DFT results

Re<sub>2</sub>NiAl<sub>2</sub> (No. 139); DFT (r2SCAN); energy given off on taking up solid Mg: 0.00 eV per atom